DFT results

Sr<sub>2</sub>Au<sub>3</sub>P [Pmm2] | r2SCAN | colour CIELAB (L*) 66 | colour CIELAB (a*) 2 | colour CIELAB (b*) -5 | colour CIELAB (C*) 5
Zr<sub>3</sub>Pd<sub>2</sub>PtAl<sub>3</sub> [P-62m] | r2SCAN | colour CIELAB (L*) 80 | colour CIELAB (a*) 1 | colour CIELAB (b*) 3 | colour CIELAB (C*) 3
Sr<sub>3</sub>Au<sub>5</sub> [Cmcm] | r2SCAN | colour CIELAB (L*) 74 | colour CIELAB (a*) -6 | colour CIELAB (b*) 3 | colour CIELAB (C*) 6
Sr<sub>6</sub>PtAu<sub>5</sub> [Cmmm] | r2SCAN | colour CIELAB (L*) 66 | colour CIELAB (a*) -6 | colour CIELAB (b*) -1 | colour CIELAB (C*) 6
BaMg<sub>4</sub>In<sub>2</sub> [P4<sub>2</sub>/mnm] | r2SCAN | colour CIELAB (L*) 86 | colour CIELAB (a*) 0.00 | colour CIELAB (b*) 0.00 | colour CIELAB (C*) 1
La<sub>2</sub>Ir<sub>4</sub>ZnAs<sub>3</sub> [P-4m2] | r2SCAN | colour CIELAB (L*) 74 | colour CIELAB (a*) 1 | colour CIELAB (b*) 0.00 | colour CIELAB (C*) 1
Ru<sub>2</sub>Al<sub>3</sub> [I4/mmm] | r2SCAN | colour CIELAB (L*) 70 | colour CIELAB (a*) -1 | colour CIELAB (b*) 3 | colour CIELAB (C*) 3
Ta<sub>6</sub>InSb [Pm-3] | r2SCAN | colour CIELAB (L*) 79 | colour CIELAB (a*) 0.00 | colour CIELAB (b*) 4 | colour CIELAB (C*) 4